First-principles data

Formula, Symmetry, Case, Theory, Remark, Result
NbZrCN, "Pmm2, no. 25", -, DFT-PBEsol, -, lowest optical-branch frequency at the BZ center (negative for an imaginary mode) 167.5 cm⁻¹; total EPC strength λ 0.308; electronic mean free path at room temperature 10.68 nm
AcPO, Cmcm, -, DFT-r2SCAN, -, bandgap calculated with spin–orbit coupling (SOC) 0.00 eV
Mg₂MnCl₆, -, "point defect v(Cl)⁰ (next to 1 Mg and 2 Mn) in a sheet, 27-atom supercell", DFT-PBEsol, -, E_vac − E_VBM 4.65 eV
La₂Pd₇Al₁₂, "P6̄, no. 174", -, DFT-r2SCAN, -, average La Bader charge 1.49 e; average Pd Bader charge -2.80 e; average Al Bader charge 1.38 e
Rb2SiCl6, Fm-3m, -, r2SCAN+rVV10, -, heat of formation -1.86 eV atom⁻¹
Sr₂NiGe, "R3m, no. 160", -, r2SCAN+rVV10, -, "absorption cross section per particle volume (C_abs/V) for a small sphere immersed in water, 400 to 700 nm 43 μm²/μm³; absorption cross section per particle volume (C_abs/V) for a small sphere immersed in water, 700 to 1350 nm 7.6 μm²/μm³"
P21/c MoO2(010) on R-3c Al2O3(0001), -, -, r2SCAN+rVV10, -, shortest film–substrate distance 1.86 Å; interface dipole 0.17 eV
YTe, P-6m2, -, DFT-r2SCAN, -, density of states within about 0.2 eV of the Fermi energy 1.325 states/eV per atom; avg. Fermi velocity vF 2.748 10⁵ m/s
NiCO₄, "P2₁, no. 4", -, r2SCAN+U, -, atomic volume 10.5 Å³ per atom
Pd₄Au₅Zn, "P4/mmm, no. 123", -, DFT-r2SCAN, -, heat of formation -0.14 eV atom⁻¹
Cd2(OH)3Cl, Pnma, -, DFT-r2SCAN, -, minimum oxygen–hydrogen bond distance d_min 0.96 Å; minimum cadmium–oxygen bond distance d_min 2.25 Å; minimum hydrogen–chlorine bond distance d_min 2.47 Å
Cs₂Cd₂SnTe₄, "C2/m, no. 12", -, r2SCAN+rVV10, -, E(VB) − E(VB−1) 0.85 eV
BaLa₂Fe, "R3m, no. 160", -, BLYP, -, theoretical band gap 0.00 eV
In5N2As2Sb, R3m, -, r2SCAN+D3(BJ), -, theoretical band gap 0.00 eV
SmMn₆Sn₄Ge₂(101̄2), "P6/mmm, no. 191", -, DFT-r2SCAN, -, E_surf 1.13 J m-2
FeCo₅Ga₂, "P4/mmm, no. 123", -, DFT-r2SCAN, -, ρ 8.85 g/cm^3; energy relative to the most stable decomposition products -5 meV atom⁻¹; cohesive energy of the solid 4.41 eV atom⁻¹; density of states at the Fermi energy 0.27 per eV per atom
C₄H₁₂Cl₄N₂Pt, "Cmce, no. 64", -, r2SCAN+rVV10, -, minimum nitrogen–hydrogen bond distance d_min 1.03 Å; minimum hydrogen–carbon bond distance d_min 1.09 Å; minimum platinum–chlorine bond distance d_min 2.31 Å
β-B₆O, -, -, DFT-r2SCAN, -, max. polar LO freq. 1152 cm⁻¹
Cu₂MnGeTe₂S₂, "C2, no. 5", temp. 300 K, DFT-r2SCAN, -, grain-interior phonon thermal conductivity parallel to a at 100 nm grain size 2.2 W/m-K; b-axis lattice thermal conductivity of a single 100 nm grain 2.3 W/m-K; grain-interior phonon thermal conductivity parallel to c at 100 nm grain size 2.4 W/m-K
ScAg₃Al₂, "P6₃/mmc, no. 194", -, DFT-r2SCAN, -, bulk resistivity times mean free path along the axis where the product is largest 18.4 ×10⁻¹⁶ Ω m²
YCuMgTe3, P21/m, -, r2SCAN with spin–orbit coupling, "The undoped crystal's own electrons and holes change the coefficient by 10 μV/K or more up to 10¹⁸ per cm³ at 600 K and up to 10¹⁹ at 900 K, and the second set's often at heavier doping and lower temperature too. Those values hang on the gap, and on giving electrons and holes the same relaxation time. r2SCAN usually makes a gap too narrow. HSE06 gives these bands a gap of 0.88 eV", intrinsic conductivity normalised by the relaxation time τ at room temperature 6.6e-05 ×10¹⁸ per Ω m s; intrinsic conductivity normalised by the relaxation time τ at 600 K 0.028 ×10¹⁸ per Ω m s; intrinsic conductivity normalised by the relaxation time τ at 900 K 0.26 ×10¹⁸ per Ω m s
LaAg₃Sb₂, "Pmma, no. 51", -, r2SCAN+rVV10, -, ρ 8.39 g/cm^3; energy relative to the most stable decomposition products 33 meV atom⁻¹; cohesive energy of the solid 3.76 eV atom⁻¹; density of states at the Fermi energy 0.28 per eV per atom
RbNa2VO4, I-42m, on the lattice of KNa2VO4, HSE06+BSE, -, binding energy of the lowest zero-momentum exciton 2.699 eV; optical gap (lowest bright exciton) 3.314 eV; RI at 589 nm (incl. excitons) 1.766
NbInS₂(112̄0), "P6̄m2, no. 187", film thickness 9.8 Å, DFT-HSE06, -, theoretical band gap 0.00 eV
Ba₃Bi₂(PO₄)₄, "C2/c, no. 15", point defect Ba(Bi), DFT-HSE06, further charges may be stable, (-1/0) thermodynamic transition level above the valence band edge 0.69 eV; (-1/0) thermodynamic transition level below the conduction band edge 4.84 eV
hexagonal molybdenum monocarbide (101̄0) on cubic titanium carbide (100), -, -, r2SCAN+rVV10, -, ideal work of separation 3.46 J m-2; shortest film–substrate distance 1.48 Å; ΔΦ (film relative to the substrate) 0.687 eV
BiSc(BO₃)₂, "R3̄, no. 148", holes, HSE06 with spin–orbit coupling, -, thermoelectric power (TEP) at 900 K with doping of 1e+18 per cubic centimetre 826 μV K⁻¹; thermoelectric power (TEP) at 900 K with doping of 1e+19 per cubic centimetre 628 μV K⁻¹; thermoelectric power (TEP) at 900 K with doping of 1e+20 per cubic centimetre 430 μV K⁻¹; thermoelectric power (TEP) at 900 K with doping of 1e+21 per cubic centimetre 231 μV K⁻¹
K₆AuBr₅, "C2/m, no. 12", -, r2SCAN+rVV10, -, heat of formation -1.67 eV atom⁻¹
CsHg₃Br₇, "C2/m, no. 12", -, r2SCAN+rVV10, -, number of 5p electrons per cesium atom in filled states 6.0; normalized first moment of the occupied Cs 5p projected density of states about the VBM -6.76 eV; number of 5d electrons per mercury atom in filled states 9.9; normalized first moment of the occupied Hg 5d projected density of states about the VBM -5.82 eV; number of 4p electrons per bromine atom in filled states 5.5; normalized first moment of the occupied Br 4p projected density of states about the VBM -1.58 eV
Zr₃Ru₂Si₄, "C2/m, no. 12", -, DFT-r2SCAN, -, L* value 76; color coordinate a* 1; CIELAB b* 2; CIELAB chroma 2
MgCdS2, I-42d, at 300 K, DFT-r2SCAN, -, grain-interior phonon thermal conductivity parallel to a at 100 nm grain size 3.2 W/m-K; b-axis lattice thermal conductivity of a single 100 nm grain 3.2 W/m-K; grain-interior phonon thermal conductivity parallel to c at 100 nm grain size 3.3 W/m-K
Rb2GeF6, P-3m1, -, DFT-r2SCAN, -, band gap pressure coefficient 108 meV/GPa; theoretical derivative of the band gap with respect to ln V -3.22 eV; theoretical rate of change of the minimum vertical gap with the natural logarithm of volume -3.37 eV; bulk modulus under hydrostatic loading 29.7 GPa